Simulation summary

formula; space group; system; method; 50% quantile of the κL-weighted phonon frequency distribution [1/cm]; 90% quantile of the κL-weighted phonon frequency distribution [1/cm]
BaP2; P21/c; at 300 K; r2SCAN+rVV10; 35; 91
Ba3LaBiS6; R-3c; at 600 K; r2SCAN+rVV10; 34; 113
N3SbSc4; P63/mmc, hexagonal; for T = 300 K; DFT-r2SCAN; 116; 263
BaGa2O4; Cc, monoclinic; for T = 600 K; DFT-r2SCAN; 40; 189
AuCoS2; R-3m, rhombohedral; for T = 600 K; DFT-r2SCAN; 115; 236
La3NiGaS7; P63; at 600 K; DFT-r2SCAN; 34; 81
LaO6ScTe; P-31c, trigonal; for T = 600 K; DFT-r2SCAN; 63; 299
Ba2GaS5Sb; Pnma, orthorhombic; for T = 300 K; r2SCAN+rVV10; 31; 64
Ba2CaAg2S4; C2/m; at 300 K; r2SCAN+rVV10; 32; 144
As2Ba2Mg2O; P63/mmc, hexagonal; for T = 600 K; r2SCAN+rVV10; 53; 125
LiNSr; P42/mmc, tetragonal; for T = 300 K; DFT-r2SCAN; 83; 276
AuO2Sr; C2/m, monoclinic; for T = 600 K; DFT-r2SCAN; 51; 182
Ca2MgMnSe4; P2/m, monoclinic; for T = 600 K; DFT-r2SCAN; 62; 149
Al2GaN3; Cm, monoclinic; for T = 300 K; DFT-r2SCAN; 99; 278
double perovskite Ba2MnMoO6; -; for T = 300 K; r2SCAN+U; 76; 210
CoFeGe2O6; C2/c, monoclinic; for T = 300 K; r2SCAN+U; 66; 188